DFT results

ScAl2 (space group P6/mmm)
functional: r2SCAN-L
unit-cell volume (Z = 1): 53.80 Å³

Zr3Ga intermetallic (space group No. 223)
functional: MS-B86bl
unit-cell volume: 166.2 Å³
number of atoms in the cell: 8

hexagonal close-packed Al
functional: DFT (PBEsol)
unit-cell volume: 32.61 Å³
number of atoms in the cell: 2

Sn4S3Te (space group No. 38)
functional: optB88-vdW
unit-cell volume: 436.0 Å³
number of atoms in the cell: 16

tungsten vanadium nitride (WVN) (space group No. 156)
functional: DFT (r2SCAN)
unit-cell volume (3 atoms): 34.02 Å³

RbNa2Y3Hg6 intermetallic (space group No. 129)
functional: r2SCAN+rVV10
unit-cell volume: 617.3 Å³
number of atoms in the cell: 24
volume per atom: 25.72 Å³

zinc-blende GaSb
functional: DFT (r2SCAN)
unit-cell volume: 230.8 Å³
number of formula units Z: 4

calcium cadmium mercury germanide (Ca2CdHgGe2) (space group No. 115)
functional: PET-OMat-S (machine-learned potential)
unit-cell volume: 146.9 Å³
number of formula units Z: 1

Ti5Tc3 intermetallic (space group No. 123)
functional: DFT (r2SCAN)
unit-cell volume (8 atoms): 124.8 Å³

CoNi3Mn4 intermetallic (space group No. 229)
functional: MEAM (force field)
unit-cell volume (Z = 2): 185.1 Å³

titanium phosphide (Ti4P3) (space group No. 220)
functional: DFT (PBE)
unit-cell volume (Z = 4): 409.4 Å³

CoAl7 intermetallic (space group No. 225)
functional: PET-OMat-S (machine-learned potential)
unit-cell volume: 479.8 Å³
number of atoms in the cell: 32

scandium gallium aluminum nitride (Sc3GaAlN5) (space group No. 107)
functional: hybrid DFT (HSE06)
unit-cell volume: 208.6 Å³
number of formula units Z: 2
volume per atom: 10.43 Å³

Ta3Mn8Al (space group P1)
functional: DFT (r2SCAN)
unit-cell volume (Z = 1): 165.0 Å³

Ta2GaC MAX phase (space group P63/mmc)
functional: HISS+SOC
unit-cell volume (Z = 2): 111.9 Å³

KV5Te8 (space group C2/m)
functional: r2SCAN+rVV10
unit-cell volume: 738.4 Å³
number of formula units Z: 2